Q: What does DFT-r2SCAN give for cesium rubidium ruthenium oxide (Cs₂RbRuO₄) [C2, No. 5]?
A: The splitting between the top valence band and the next same-spin band is 0.13 eV.

Task: estimate the DFT-r2SCAN result for cesium uranium plutonium oxide (Cs₂U₃PuO₁₂) [R3̄m, No. 166].
Answer: splitting between the top valence band and the next same-spin band 0.22 eV and absolute VBM↑–VBM↓ separation 1.20 eV

Task: estimate the r²SCAN+U result for lithium nickel aluminum oxide (Li₃NiAl₂O₆) [P1̄, No. 2].
Answer: splitting between the top valence band and the next same-spin band 0.94 eV

Q: What does r²SCAN+rVV10 give for C4H10Cl2CuN2O4 [C2/c]?
A: The splitting between the top valence band and the next same-spin band is 0.01 eV.

Task: estimate the r²SCAN+U result for KNiVO₄·H₂O [Pmn2₁, No. 31].
Answer: splitting between the top valence band and the next same-spin band 0.15 eV

Task: estimate the DFT-r2SCAN result for cesium potassium niobium fluoride (CsKNbF₆) [P3̄1c, No. 163].
Answer: splitting between the top valence band and the next same-spin band 0.00 eV

Q: What does r²SCAN+rVV10 give for cerium silver bromide (CeAgBr₆) [P1̄, No. 2]?
A: The splitting between the top valence band and the next same-spin band is 0.30 eV.

Task: estimate the r²SCAN+U result for indium gallium molybdenum oxide (InGa₂MoO₆) [C2/c, No. 15].
Answer: splitting between the top valence band and the next same-spin band 0.55 eV

Q: What does r²SCAN+U give for BaLa₃Cr₃TiO₁₂ [Pmmm, No. 47]?
A: The splitting between the top valence band and the next same-spin band is 0.00 eV.

Task: estimate the r²SCAN+rVV10 result for Rb₃NpSb₂Te₆ [C2/m, No. 12].
Answer: splitting between the top valence band and the next same-spin band 0.04 eV

Task: estimate the r²SCAN+U result for sodium vanadium fluoride (Na₃VF₆) [P2₁/c, No. 14].
Answer: splitting between the top valence band and the next same-spin band 0.00 eV

Q: What does r²SCAN+U give for double perovskite Ba₂MnWO₆?
A: The splitting between the top valence band and the next same-spin band is 0.00 eV.